First-principles data

r2SCAN meta-GGA gives Ni$_{3}$Pd$_{2}$ (space group No. 166) (remark: the magnetic order is undecided) a net magnetic moment of 0.00 μB/formula unit.
DFT-LDA predicts that Mg2Mn2SiGe (space group Imma) (remark: not the ground state) has a net magnetic moment of 4.90 μB/formula unit.
r2SCAN meta-GGA gives Pd$_{2}$AgGa (space group No. 123) a net magnetic moment of 0.00 μB/formula unit.
r²SCAN+U+rVV10 predicts that Rb3W2Cl9 (space group P63/mmc) has a net magnetic moment of 0.00 μB/formula unit.
r2SCAN meta-GGA gives YTiNbO6 (space group P21/c) a net magnetic moment of 0.00 μB/formula unit.
r²SCAN+rVV10 gives Ti$_{5}$Bi (space group No. 11) (remark: the magnetic order is undecided) a net magnetic moment of 1.63 μB/formula unit.
r²SCAN+rVV10 gives Ga2Se2S (space group Imm2) a net magnetic moment of 0.00 μB/formula unit.
r²SCAN+U predicts that La$_{2}$NiO$_{5}$ (space group No. 8) (remark: the magnetic order is undecided) has a net magnetic moment of 1.06 μB/formula unit.
r²SCAN+D4 gives Au$_{6}$IBr$_{3}$ (space group No. 63) a net magnetic moment of 0.00 μB/formula unit.
r²SCAN+rVV10 gives Sr4Cd3Se7 (space group R3) a net magnetic moment of 0.00 μB/formula unit.
r2SCAN meta-GGA gives CsCuMgF$_{6}$ (space group No. 74) a net magnetic moment of 0.00 μB/formula unit.
HSE06 hybrid DFT predicts that TiNF (space group No. 74) has a net magnetic moment of 0.00 μB/formula unit.
r2SCAN meta-GGA gives RbHf$_{4}$N$_{5}$ (space group No. 186) a net magnetic moment of 0.00 μB/formula unit.
r²SCAN+rVV10 predicts that Pb2MgF6 (space group P-3m1) has a net magnetic moment of 0.00 μB/formula unit.
PBEsol+SOC gives Ce$_{3}$CoSn (space group No. 221) (remark: another spin order may be lower) a net magnetic moment of 1.50 μB/formula unit.
r²SCAN+rVV10 predicts that Ba2FeSbS5 (space group Pnma) has a net magnetic moment of 0.00 μB/formula unit.
r2SCAN meta-GGA gives Rb$_{2}$NbF$_{6}$ (space group No. 164) a net magnetic moment of 0.00 μB/formula unit.
r²SCAN+U+rVV10 gives CsBiCo2Br8 (space group R-3) a net magnetic moment of 0.00 μB/formula unit.
HSE06 hybrid DFT gives NiAgF$_{2}$ (space group No. 166) a net magnetic moment of 2.00 μB/formula unit.
r²SCAN+rVV10 predicts that PdNb2S6 (space group C2/m) has a net magnetic moment of 0.00 μB/formula unit.
r2SCAN meta-GGA predicts that Cs$_{2}$SiS$_{3}$ (space group No. 12) has a net magnetic moment of 0.00 μB/formula unit.
HSEsol gives NiWO4 (space group P2/c) (remark: in its own antiferromagnetic order) a net magnetic moment of 0.00 μB/formula unit.
r2SCAN meta-GGA gives Y$_{5}$Ni$_{19}$ (space group No. 166) a net magnetic moment of 5.50 μB/formula unit.
r²SCAN+rVV10 gives NiB$_{2}$O$_{4}$ (space group No. 15) a net magnetic moment of 0.00 μB/formula unit.
vdW-DF-cx gives srebrodolskite (Ca$_{2}$Fe$_{2}$O$_{5}$) (remark: in its own antiferromagnetic order) a net magnetic moment of 0.00 μB/formula unit.
TASK gives HoNiGe$_{2}$ (space group No. 63) (remark: other calculations of this phase find no net moment) a net magnetic moment of 3.67 μB/formula unit.
r2SCAN meta-GGA predicts that Hf$_{2}$NS (space group No. 194) has a net magnetic moment of 0.00 μB/formula unit.
r²SCAN+U predicts that La$_{2}$NiFeO$_{6}$ (space group No. 51) (remark: the magnetic order is undecided) has a net magnetic moment of 6.0 μB/formula unit.
SCAN gives Fe$_{2}$PtNi$_{9}$ (space group No. 123) (remark: another spin order may be lower) a net magnetic moment of 13.00 μB/formula unit.
DFT (PBE) gives Cd$_{2}$MnSiO$_{6}$ (space group No. 225) (remark: not the ground state) a net magnetic moment of 3.00 μB/formula unit.
r2SCAN meta-GGA predicts that Na$_{3}$NiH$_{5}$ (space group No. 63) has a net magnetic moment of 0.00 μB/formula unit.
DFT (PBEsol) predicts that Ca$_{2}$TiMnO$_{6}$ (space group No. 123) (remark: another spin order may be lower) has a net magnetic moment of 3.0 μB/formula unit.